Q: What does MACE-MPA-0 (machine-learned potential) give for Ca₂TaTiO₆ [Fm-3m]?
A: The unit cell volume is 497.4 Å³, the number of formula units Z is 4 and the volume per atom is 12.44 Å³.

Task: estimate the SevenNet-0 (machine-learned potential) result for AuSnAs [P3m1].
Answer: unit cell volume (Z = 1) 69.09 Å³ and volume per atom 23.03 Å³

Q: What does HSE06 give for CaGeF₆ [Fm-3m]?
A: The unit cell volume (Z = 4) is 533.0 Å³.

Task: estimate the r²SCAN result for TiMo [Cmmm].
Answer: unit cell volume 63.26 Å³ and number of formula units Z 2

Q: What does HSE06 give for Ba₄Hf₃PoO₁₂ [I4/m]?
A: The unit cell volume is 603.2 Å³, the number of formula units Z is 2 and the volume per atom is 15.08 Å³.

Q: What does SevenNet-l3i5 (machine-learned potential) give for rutile MoO₂?
A: The unit cell volume is 73.07 Å³ and the number of atoms in the cell is 6.

Q: What does PBE+U give for Ba₆Y₂Fe₄O₁₅ [C2]?
A: The unit cell volume (54 atoms) is 910.4 Å³.

Q: What does r2SCAN+rVV10 give for K₂HgSnTe₄ [I-42m]?
A: The unit cell volume is 540.0 Å³ and the number of formula units Z is 2.

Task: estimate the SCAN+rVV10 result for TiPtO₄ [Cmmm].
Answer: unit cell volume 127.0 Å³ and number of atoms in the cell 12

Q: What does r2SCAN+U give for YbCrO3 [Pnma]?
A: The unit cell volume is 214.0 Å³, the number of formula units Z is 4 and the volume per atom is 10.70 Å³.

Q: What does PBE give for In₂AlP₂As [P3m1]?
A: The unit cell volume (Z = 1) is 152.7 Å³.

Task: estimate the r2SCAN+U result for MnFeF₄ [Pnc2].
Answer: unit cell volume 151.2 Å³, number of atoms in the cell 12 and volume per atom 12.60 Å³

Task: estimate the r²SCAN result for Cs₂Cu₂SnS₄ [Ibam].
Answer: unit cell volume (Z = 4) 932.4 Å³ and volume per atom 25.90 Å³

Task: estimate the SevenNet-0 (machine-learned potential) result for LaInO [P4/nmm].
Answer: unit cell volume (Z = 2) 144.0 Å³ and volume per atom 24.00 Å³

Q: What does PET-OMat-S (machine-learned potential) give for Cu₂CoSnS₄ [Fmm2]?
A: The unit cell volume is 632.5 Å³ and the number of formula units Z is 4.

Task: estimate the SCAN+rVV10 result for Tl₂H₂I₃Br [Fmm2].
Answer: unit cell volume (Z = 4) 1002 Å³

Q: What does HSE06 give for AcNbO4 [I41/amd]?
A: The unit cell volume (Z = 4) is 422.9 Å³.

Task: estimate the SCAN result for Mo₃Pt [Pm-3m].
Answer: unit cell volume 60.46 Å³, number of atoms in the cell 4 and volume per atom 15.11 Å³

Task: estimate the PBEsol result for cubic CrN (remark: not the ground state).
Answer: unit cell volume (8 atoms) 66.60 Å³ and volume per atom 8.325 Å³

Task: estimate the PET-OMAD-S (machine-learned potential) result for C15 RbBi₂.
Answer: unit cell volume (24 atoms) 861.6 Å³ and volume per atom 35.90 Å³

Q: What does PBE give for ordered Ti₀.₅Hf₀.₅C [P6₃mc]?
A: The unit cell volume is 104.2 Å³ and the number of atoms in the cell is 8.

Task: estimate the PBE result for LaW₂Os₂B₄ [P-4].
Answer: unit cell volume (Z = 2) 243.7 Å³ and volume per atom 13.54 Å³

Task: estimate the optB86b-vdW result for Mo₃SClF₂₃ [P1].
Answer: unit cell volume 422.0 Å³, number of atoms in the cell 28 and volume per atom 15.07 Å³

Q: What does HSE06+D3 give for C₄F₆ [R-3m]?
A: The unit cell volume (hexagonal axes) is 417.5 Å³, the number of atoms in the cell is 30 and the volume per atom is 13.92 Å³.

Q: What does r2SCAN+rVV10 give for BaCu₂BiSb [P4/nmm]?
A: The unit cell volume (10 atoms) is 241.9 Å³ and the volume per atom is 24.19 Å³.

Task: estimate the PBE result for ZrHf₂TaSi₈ [C222].
Answer: unit cell volume 380.9 Å³ and number of formula units Z 2

Q: What does RPBE give for Pb₂NbSnO₆ [P4/mmm]?
A: The unit cell volume is 148.5 Å³, the number of formula units Z is 1 and the volume per atom is 14.85 Å³.

Task: estimate the SevenNet-0 (machine-learned potential) result for Ru₄IrRhCo₈ [Pm].
Answer: unit cell volume (14 atoms) 174.6 Å³

Q: What does PET-OMAD-S (machine-learned potential) give for Y₃ZrB₈ [P6/mmm]?
A: The unit cell volume (12 atoms) is 136.0 Å³.

Q: What does r²SCAN give for ZrTaC₂ [R-3m]?
A: The unit cell volume (hexagonal axes) is 143.8 Å³ and the number of formula units Z is 3.

Q: What does r2SCAN+rVV10 give for NaHoO2 [C2/c]?
A: The unit cell volume (Z = 8) is 421.8 Å³ and the volume per atom is 13.18 Å³.

Q: What does PBE give for LiFeSiO4 [Pc]?
A: The unit cell volume (14 atoms) is 176.4 Å³.